formula & symmetry & case & theory & result \\
\hline
trigonal VOSe & P3m1 & - & DFT (r2SCAN) & mean local plus induced spin moment per V atom 1.18 μ_B \\
tetragonal Pb₂ZnOsO₆ & I4/m & - & DFT (PBEsol) & magnetic moment per atom 0.2 μB per atom \\
tetragonal ordered Mg₀.₄Cd₀.₆Te₀.₂S₀.₈(1 0 0) slab & I-4m2 & terminated by Mg₂Cd₃TeS₄ over Mg₂Cd₃TeS₄, from the bulk band edges & hybrid DFT (HSE06) & VBM depth below vacuum 5.7 eV \\
cubic K₂SiF₆(110)/cubic Cu₃VS₄(110) interface & - & - & r2SCAN+rVV10 with HSE06 band edges & band offset VBM(K₂SiF₆) − VBM(Cu₃VS₄) -5.50 eV; band offset CBM(K₂SiF₆) − CBM(Cu₃VS₄) 2.70 eV \\
orthorhombic Mn₂RhCu & Pmm2 & - & DFT (r2SCAN) & calculated E_gap 0.0 eV \\
ZrNi3Zn9 & C2/m & - & DFT (r2SCAN) & orbital-resolved DOS at E_F for Zr 4d (eV⁻¹ per Zr atom) 1.28; orbital-resolved DOS at E_F for Ni 3d (eV⁻¹ per Ni atom) 0.46; orbital-resolved DOS at E_F for Zn 3d (eV⁻¹ per Zn atom) 0.009 \\
cubic Ti₄CoNi & F-43m & - & DFT (r2SCAN) & electron population outside the atomic regions per formula unit 0.03 \\
trigonal calcium digermanide & P-3m1 & - & r2SCAN, from the Fermi surface & mean intraband plasma frequency 1.74 eV \\